Computed values

crystal	symmetry	functional	worst-axis ρ$_{0λ}$ [×10⁻¹⁶ Ω m²]
Sc5Pd6Al	Immm	r²SCAN	14.4